{"formula": "Rb3Sc2Cl9", "sg": "R-3c", "xc": "r2SCAN+rVV10", "⟨q_Bader⟩(Rb) [e]": 0.89, "⟨q_Bader⟩(Sc) [e]": 1.99, "⟨q_Bader⟩(Cl) [e]": -0.74}
{"formula": "Ce2KS6", "sg": "Immm", "xc": "r2SCAN+rVV10", "⟨q_Bader⟩(K) [e]": 0.84, "⟨q_Bader⟩(Ce) [e]": 1.92, "⟨q_Bader⟩(S) [e]": -0.78}
{"formula": "Ni2SrTeO6", "sg": "R3", "xc": "r2SCAN+U", "⟨q_Bader⟩(Sr) [e]": 1.64, "⟨q_Bader⟩(Ni) [e]": 1.32, "⟨q_Bader⟩(Te) [e]": 3.34, "⟨q_Bader⟩(O) [e]": -1.27}
{"formula": "NbZn15", "sg": "P-6m2", "xc": "r2SCAN meta-GGA", "⟨q_Bader⟩(Nb) [e]": 0.70, "⟨q_Bader⟩(Zn) [e]": -0.05}
{"formula": "CsTh2P3O12", "sg": "C2/c", "xc": "r2SCAN meta-GGA", "⟨q_Bader⟩(Cs) [e]": 0.90, "⟨q_Bader⟩(Th) [e]": 2.95, "⟨q_Bader⟩(P) [e]": 3.87, "⟨q_Bader⟩(O) [e]": -1.54}
{"formula": "In2(N2H6)F8·2H2O", "sg": "P-1", "xc": "r2SCAN+rVV10", "⟨q_Bader⟩(N) [e]": -0.82, "⟨q_Bader⟩(H) [e]": 0.60, "⟨q_Bader⟩(In) [e]": 2.19, "⟨q_Bader⟩(O) [e]": -1.28, "⟨q_Bader⟩(F) [e]": -0.78}
{"formula": "Zr4Au3In", "sg": "P4/mmm", "xc": "r2SCAN meta-GGA", "⟨q_Bader⟩(Zr) [e]": 1.32, "⟨q_Bader⟩(Au) [e]": -1.54, "⟨q_Bader⟩(In) [e]": -0.64}
{"formula": "Ag2Cs3HP4O14", "sg": "P-1", "xc": "r2SCAN meta-GGA", "⟨q_Bader⟩(Cs) [e]": 0.91, "⟨q_Bader⟩(Ag) [e]": 1.11, "⟨q_Bader⟩(H) [e]": 0.67, "⟨q_Bader⟩(P) [e]": 3.84, "⟨q_Bader⟩(O) [e]": -1.50}
{"formula": "Mg2Au8Zn", "sg": "Immm", "xc": "r2SCAN meta-GGA", "⟨q_Bader⟩(Mg) [e]": 1.65, "⟨q_Bader⟩(Au) [e]": -0.50, "⟨q_Bader⟩(Zn) [e]": 0.66}
{"formula": "AgZrMg4", "sg": "P4/mmm", "xc": "r2SCAN meta-GGA", "⟨q_Bader⟩(Mg) [e]": 1.02, "⟨q_Bader⟩(Zr) [e]": -1.72, "⟨q_Bader⟩(Ag) [e]": -2.38}
{"formula": "Cu3Ho3Sb4", "sg": "I-43d", "xc": "r2SCAN meta-GGA", "⟨q_Bader⟩(Ho) [e]": 1.63, "⟨q_Bader⟩(Cu) [e]": -0.49, "⟨q_Bader⟩(Sb) [e]": -0.86}
{"formula": "MnBaF4", "sg": "Cmc21", "xc": "r2SCAN+U", "⟨q_Bader⟩(Ba) [e]": 1.74, "⟨q_Bader⟩(Mn) [e]": 1.64, "⟨q_Bader⟩(F) [e]": -0.84}
{"formula": "Rh5GaS8", "sg": "F-43m", "xc": "r2SCAN meta-GGA", "⟨q_Bader⟩(Ga) [e]": 1.22, "⟨q_Bader⟩(Rh) [e]": 0.57, "⟨q_Bader⟩(S) [e]": -0.51}
{"formula": "ZrTe2", "sg": "C2/m", "xc": "r2SCAN+rVV10", "⟨q_Bader⟩(Zr) [e]": 1.60, "⟨q_Bader⟩(Te) [e]": -0.80}
{"formula": "Li2CrO2F", "sg": "P-3m1", "xc": "r2SCAN+U", "⟨q_Bader⟩(Li) [e]": 0.91, "⟨q_Bader⟩(Cr) [e]": 1.81, "⟨q_Bader⟩(O) [e]": -1.35, "⟨q_Bader⟩(F) [e]": -0.92}
{"formula": "Rh6Mn5Si", "sg": "Immm", "xc": "r2SCAN meta-GGA", "⟨q_Bader⟩(Mn) [e]": 0.83, "⟨q_Bader⟩(Rh) [e]": -0.80, "⟨q_Bader⟩(Si) [e]": 0.68}
{"formula": "Co3K2F8", "sg": "C2/m", "xc": "r2SCAN+U", "⟨q_Bader⟩(K) [e]": 0.91, "⟨q_Bader⟩(Co) [e]": 1.53, "⟨q_Bader⟩(F) [e]": -0.80}
{"formula": "SnAuPt6", "sg": "P4/mmm", "xc": "r2SCAN meta-GGA", "⟨q_Bader⟩(Pt) [e]": -0.22, "⟨q_Bader⟩(Au) [e]": 0.03, "⟨q_Bader⟩(Sn) [e]": 1.31}
{"formula": "MnF5", "sg": "Pnma", "xc": "r2SCAN+U+rVV10", "⟨q_Bader⟩(Mn) [e]": 2.35, "⟨q_Bader⟩(F) [e]": -0.47}
{"formula": "In2BiNaBr6", "sg": "P21/c", "xc": "r2SCAN+rVV10", "⟨q_Bader⟩(Na) [e]": 0.88, "⟨q_Bader⟩(Bi) [e]": 1.53, "⟨q_Bader⟩(In) [e]": 0.75, "⟨q_Bader⟩(Br) [e]": -0.65}
{"formula": "ZnSc2La", "sg": "P4/mmm", "xc": "r2SCAN meta-GGA", "⟨q_Bader⟩(La) [e]": -0.21, "⟨q_Bader⟩(Sc) [e]": 0.99, "⟨q_Bader⟩(Zn) [e]": -1.77}
{"formula": "Pd4NbTi5", "sg": "P4/mmm", "xc": "r2SCAN meta-GGA", "⟨q_Bader⟩(Ti) [e]": 1.23, "⟨q_Bader⟩(Nb) [e]": -0.61, "⟨q_Bader⟩(Pd) [e]": -1.39}
{"formula": "GaF2", "sg": "C2/c", "xc": "r2SCAN meta-GGA", "⟨q_Bader⟩(Ga) [e]": 1.56, "⟨q_Bader⟩(F) [e]": -0.78}
{"formula": "ZrSnB2O6", "sg": "R-3", "xc": "r2SCAN meta-GGA", "⟨q_Bader⟩(Zr) [e]": 2.76, "⟨q_Bader⟩(Sn) [e]": 1.56, "⟨q_Bader⟩(B) [e]": 2.42, "⟨q_Bader⟩(O) [e]": -1.53}